First-principles data

1. tetragonal Sn₄AgIr (P4/mmm): MS-B86bl density of electronic states g(E) within roughly 0.2 eV on either side of the Fermi level 0.372 states/eV per atom
2. orthorhombic ZnCd₃O₄ (Cmmm), holes in the valence band: HSE06 + SOC highest power factor normalised by the relaxation time at 300 K 32 ×10¹⁰ W/(m K² s), highest power factor normalised by the relaxation time at 600 K 88 ×10¹⁰ W/(m K² s), highest power factor normalised by the relaxation time at 900 K 130 ×10¹⁰ W/(m K² s)
3. tetragonal Zn₄CoSc₅ (P4/mmm): r2SCAN L* value 73, CIE 1976 a* coordinate 1, b* -1, C* 1
4. monoclinic Sn₂PdCa₂ (C2/m): r2SCAN electronic density of states N(EF) with SO coupling 0.38 per eV per atom
5. Cs2Ce2Se3S (P3m1): r²SCAN+rVV10 electric field gradient Vzz at S -0.07 ×10²¹ V/m², EFG asymmetry parameter η at the S site 0.11, S quadrupolar coupling magnitude 0.118 MHz, highest S NQR frequency 0.059 MHz
6. triclinic Np₃AgCs₂S₈ (P1): r²SCAN+rVV10 formation energy per atom -1.50 eV/atom
7. trigonal Zn₅MgSe₂Te₄ (P3m1): PET-OMat-S (machine-learned potential) (remark: without LO-TO splitting) highest phonon wavenumber at q = 0 (without LO–TO splitting) 293 cm⁻¹
8. monoclinic RbGeClF₂ (P2₁/m): r²SCAN+rVV10 Ge quadrupolar coupling magnitude 82.5 MHz, highest Ge NQR frequency 13.7 MHz, electric field gradient Vzz at Cl 11.4 ×10²¹ V/m², EFG asymmetry parameter η at the Cl site 0.04, Cl quadrupolar coupling magnitude 22.5 MHz, highest Cl NQR frequency 11.3 MHz
9. rhombohedral TiCaSb₂ (R3m): PBEsol lowest zone-center optical phonon frequency (negative if imaginary) 112.3 cm⁻¹
10. hexagonal In₅PtCa₃ (P6̄2m): r2SCAN PDOS(EF) of calcium 3d orbitals per eV per atom of Ca 0.29, PDOS(EF) of platinum 5d orbitals per eV per atom of Pt 0.13, PDOS(EF) of indium 5s orbitals per eV per atom of In 0.036, PDOS(EF) of indium 5p orbitals per eV per atom of In 0.38
11. (001) monoclinic AgCs₃ surface (P2₁/m): r2SCAN surface energy σ 0.08 J/m2
12. triclinic MoAg₂CsBr₈ (P1̄): HSE06 theoretical smallest valence-to-conduction band separation at the same k-point 0.44 eV